First-principles data

Tb2CuGe4O12 (space group P-1) | r²SCAN+U | Curie–Weiss temperature excluding 4f moments: -0.85 K